Computed values

Within DFT-PBEsol, Sr2Au2PAs in P-6m2 is found to have a formation energy from the elements of -0.94 eV atom⁻¹. Within DFT (r2SCAN), Ho2Pd6Be in Fm-3m, no. 225 is found to have a formation energy from the elements of -0.95 eV atom⁻¹. Within DFT (r2SCAN), YPt2Zn in R-3m, no. 166 is found to have a formation energy from the elements of -0.98 eV atom⁻¹. Within r2SCAN+rVV10, TaOF2 in P4/mmm, no. 123 is found to have a formation energy from the elements of -2.98 eV atom⁻¹. HfIn14Sb15 in I-4, no. 82 was studied in r2SCAN+rVV10, where its formation energy from the elements equals -0.16 eV atom⁻¹. Within DFT (LDA), chalcopyrite magnesium silicon phosphide is found to have a formation energy from the elements of -0.43 eV atom⁻¹. Within r2SCANh, Ag2GeTe3 in Cmc21, no. 36 is found to have a formation energy from the elements of -0.12 eV atom⁻¹. BaSbAs2 in C2/m, no. 12 was studied in r2SCAN+rVV10, where its formation energy from the elements equals -0.78 eV atom⁻¹. Within r2SCAN+rVV10, BaWC2 in P21/c is found to have a formation energy from the elements of -0.10 eV atom⁻¹. RhNi2Mg3 in P4/mmm, no. 123 was studied in MACE-MPA-0 (machine-learned potential), where its formation energy from the elements equals -0.27 eV atom⁻¹. MgAg2GeS4 in I-42m was studied in DFT-PBEsol, where its formation energy from the elements equals -0.54 eV atom⁻¹. CdBeSSe in P3m1, no. 156 was studied in hybrid DFT (HSE06), where its formation energy from the elements equals -0.77 eV atom⁻¹.